Computed values

Calculations on Ga$_2$NSc$_6$ (Fm-3m) (+1% (001) biaxial strain, out-of-plane dimension fixed) with PET-OMat-S (machine-learned potential) yield an energy relative to the unstrained cell of 2.284 meV/atom and a mean in-plane stress, positive in tension of 1.863 GPa.
With PET-OMAD-S (machine-learned potential), we obtain for ZnSnGePAs (P1) (+1% biaxial strain in the (001) plane) an energy relative to the unstrained cell of 1.427 meV/atom and a mean in-plane stress, positive in tension of 1.071 GPa.
Calculations on MoSi$_4$Ti$_3$ (Pm) (-3% (001) biaxial strain) with SevenNet-l3i5 (machine-learned potential) yield an energy relative to the unstrained cell of 18.71 meV/atom and a mean in-plane stress, positive in tension of -6.857 GPa.
Calculations on Se$_5$Sn$_7$Te$_2$ (R-3m) (applied [11-20]–[0001] shear of +6.75%) with HISS yield an energy relative to the unstrained cell of 19.86 meV/atom and a shear stress of 3.302 GPa.
Calculations on O$_8$Si$_3$Ti (P2/m) (+0.5% (001) biaxial strain) with rigid-ion Morse (force field) yield an energy relative to the unstrained cell of 0.746 meV/atom and a mean in-plane stress, positive in tension of 2.673 GPa.
With GFN1-xTB (tight binding), we obtain for In2Ga2P3Sb (Cm) (-1.5% biaxial strain in the (010) plane) an energy relative to the unstrained cell of 4.023 meV/atom and a mean in-plane stress, positive in tension of -1.674 GPa.
With MACE-MPA-0 (machine-learned potential), we obtain for Al$_4$Pd$_5$Y (P4/mmm) (ε = +1.5% along [100], all other strain components zero) an energy relative to the unstrained cell of 1.581 meV/atom and a uniaxial stress, positive in tension of 2.119 GPa.
Calculations on AgAuCl$_6$ (P312) (+1.5% (0001) biaxial strain) with PET-MAD-S 1.6 (machine-learned potential) yield an energy relative to the unstrained cell of 1.610 meV/atom and a mean in-plane stress, positive in tension of 0.709 GPa.
With DFT (r2SCAN), we obtain for FeMnNb$_4$Ta$_4$ (Cmmm) (under uniaxial strain of +0.8% in the [010] direction) (remark: doubtful) an energy relative to the unstrained cell of 1.000 meV/atom.
With DFT (r2SCAN), we obtain for BaCaF$_2$ (R-3m) (under uniaxial strain of +1.6% in the [11-20] direction) an energy relative to the unstrained cell of 0.923 meV/atom and a uniaxial stress, positive in tension of 0.692 GPa.
Calculations on Ga$_2$InP$_3$ (Cmc2$_1$) (+2.4% (100) biaxial strain) with DFT (PBEsol) yield an energy relative to the unstrained cell of 12.58 meV/atom and a mean in-plane stress, positive in tension of 3.772 GPa.
Calculations on Bi$_3$SbSeTe$_5$ (R3m) (+3% (0001) biaxial strain, out-of-plane dimension fixed) with PET-OMat-S+D3(BJ) (machine-learned potential) yield an energy relative to the unstrained cell of 14.65 meV/atom and a mean in-plane stress, positive in tension of 2.257 GPa.